At the PBEsol+DMFT level, trititanium aluminide (Ti₃Al) in Pm-3m, #221 (keeping the Ti₃In lattice) shows a γel of 14.368 mJ/(mol K²). According to PBEsol+DMFT, TaZrVN3 in P-6 has a γel of 5.724 mJ/(mol K²). According to a learned potential, harmonic, at constant volume, on a structure that the potential relaxed and DFT didn't, Ta₇B₄C₄ in Immm, #71 has a MLIP harmonic CV(298 K) of 266 J/(mol K). According to r2SCAN, Ca₄Zn₃ in R-3m, #166 has an E_above_hull of 57 meV per atom, a cohesive energy of 1.98 eV atom⁻¹, a density of states at the Fermi level of 0.52 per eV per atom, an unrenormalised electronic heat capacity coefficient of 8.54 mJ/(mol K²) and a density ρ of 3.05 g/cm^3. At the r2SCAN level, Sr₂Au₂Pb in Cmmm, #65 shows an E_above_hull of 0.0 meV per atom, a cohesive energy of 3.42 eV atom⁻¹, a density of states at the Fermi level of 0.48 per eV per atom, an unrenormalised electronic heat capacity coefficient of 5.60 mJ/(mol K²), a density ρ of 9.01 g/cm^3 and an energy of formation including the spin-orbit interaction of -0.771 eV atom⁻¹. According to r2SCAN, BaCuAl in Pnma has an E_above_hull of 80 meV per atom, a cohesive energy of 3.34 eV atom⁻¹, a density of states at the Fermi level of 0.42 per eV per atom, an unrenormalised electronic heat capacity coefficient of 3.00 mJ/(mol K²) and a density ρ of 4.58 g/cm^3. According to r2SCAN, Ta₆NiAl₂ in P-62m, #189 has an E_above_hull of 75 meV per atom, a cohesive energy of 6.83 eV atom⁻¹, a density of states at the Fermi level of 0.54 per eV per atom, an unrenormalised electronic heat capacity coefficient of 11.52 mJ/(mol K²), a density ρ of 13.23 g/cm^3 and an energy of formation including the spin-orbit interaction of -0.220 eV atom⁻¹. At the r2SCAN level, Ba₂LaPt₄Sn₃ in P-4m2, #115 shows an E_above_hull of 77 meV per atom, a cohesive energy of 4.98 eV atom⁻¹, a density of states at the Fermi level of 0.49 per eV per atom, an unrenormalised electronic heat capacity coefficient of 11.7 mJ/(mol K²), a density ρ of 10.04 g/cm^3 and an energy of formation including the spin-orbit interaction of -0.893 eV atom⁻¹. At the r²SCAN, quasi-harmonic to first order, at constant pressure, with the electrons' part, if any level, body-centered tetragonal niobium dioxide (NbO2) in I4₁/a, #88 shows a constant-pressure heat capacity Cp at room temperature computed with the r2SCAN functional of 57.6 J/(mol K). In the lab, NbO2 (I41/a) shows a heat capacity of 57.5 J/(mol K) (298 K). According to PBEsol+DMFT, B19 VPt in Pmma has a γel of 6.482 mJ/(mol K²). According to r²SCAN, harmonic, at constant volume, WRh₂Zn in P4/mmm, #123 has a harmonic heat capacity CV at 298 K (r2SCAN) of 94.0 J/(mol K). According to r²SCAN+rVV10, In4As3P in Pmm2 has a phonon entropy at 50 K of 46.4 J/(mol K), a phonon entropy at 100 K of 114.4 J/(mol K), a phonon entropy at 200 K of 220.8 J/(mol K), a phonon entropy at 298 K of 293.6 J/(mol K), a phonon entropy at 600 K of 428.0 J/(mol K) and a phonon entropy at 1000 K of 529.6 J/(mol K). At the r²SCAN+rVV10 level, Cs₂Ce₂PuSe₆ in C2/m, #12 shows an E_above_hull of 19 meV per atom, a cohesive energy of 4.65 eV atom⁻¹, a density of states at the Fermi level of 1.23 per eV per atom, an unrenormalised electronic heat capacity coefficient of 31.8 mJ/(mol K²), a density ρ of 5.23 g/cm^3 and an energy of formation including the spin-orbit interaction of -1.913 eV atom⁻¹. According to r2SCAN, BaInSn in P3m1, #156 has an E_above_hull of 28 meV per atom, a cohesive energy of 3.24 eV atom⁻¹, a density of states at the Fermi level of 0.42 per eV per atom, an unrenormalised electronic heat capacity coefficient of 2.94 mJ/(mol K²), a density ρ of 5.77 g/cm^3 and an energy of formation including the spin-orbit interaction of -0.678 eV atom⁻¹. According to PBEsol, quasi-harmonic to first order, at constant pressure, with the electrons' part, if any, Cr2AlC MAX phase in P63/mmc has a constant-pressure heat capacity at room temperature calculated with PBEsol of 78.8 J/(mol K). Measurements on Cr2AlC (P63/mmc) find a heat capacity of 84 J/(mol K) (ceramic, 298 K). At the a learned potential, harmonic, at constant volume, on a structure that the potential relaxed and DFT didn't level, CaAgSi2 in Cmcm shows a MLIP harmonic CV(298 K) of 91.2 J/(mol K).